DFT results

We ran r²SCAN on Na₂ZnGe₂S₆ (Cc) and found that its elastic constant C11 is 35.4 GPa, its elastic constant C12 is 21.4 GPa, its elastic constant C13 is 12.7 GPa, its elastic constant C22 is 52.8 GPa, its elastic constant C23 is 14.9 GPa and its elastic constant C33 is 58.8 GPa.
We ran r²SCAN on ordered W₀.₇₅Mo₀.₂₅ (Cmcm) and found that its elastic constant C11 is 542 GPa, its elastic constant C12 is 193 GPa, its elastic constant C13 is 193 GPa, its elastic constant C22 is 507 GPa, its elastic constant C23 is 226 GPa and its elastic constant C33 is 507 GPa.
We ran r²SCAN on Ti₂Ni₂Cu₃ (C2/m) and found that its elastic constant C44 is 106 GPa, its elastic constant C55 is 64.8 GPa, its elastic constant C66 is 108 GPa, its elastic constant C15 is -18.4 GPa, its elastic constant C25 is 8.9 GPa and its elastic constant C35 is 1.5 GPa.
We ran r2SCAN+rVV10 on C₁₄H₁₂F₁₂I₂N₂ (P1̄) and found that its elastic constant C11 is 22.8 GPa, its elastic constant C12 is 6.7 GPa, its elastic constant C13 is 13.7 GPa, its elastic constant C22 is 18.5 GPa, its elastic constant C23 is 13.1 GPa and its elastic constant C33 is 33.3 GPa.
When Sc₂Pt₂GeSi₃ (Cm) is calculated with r²SCAN, the elastic constant C46 is -7.0 GPa.
We ran r²SCAN on BaZn2Ti2O7 (Imm2) and found that its elastic constant C11 is 207 GPa, its elastic constant C12 is 161 GPa, its elastic constant C13 is 80.0 GPa, its elastic constant C22 is 177 GPa, its elastic constant C23 is 97.7 GPa and its elastic constant C33 is 91.2 GPa.
We ran r²SCAN on GaAl₂As₃ (Cc) and found that its elastic constant C44 is 40.7 GPa, its elastic constant C55 is 40.5 GPa, its elastic constant C66 is 49.7 GPa, its elastic constant C15 is 12.9 GPa, its elastic constant C25 is -12.8 GPa and its elastic constant C35 is 0.0 GPa.
We ran r2SCAN+rVV10 on C17H15NO4 (P1) and found that its elastic constant C45 is -0.4 GPa, its elastic constant C46 is 3.0 GPa and its elastic constant C56 is 0.5 GPa.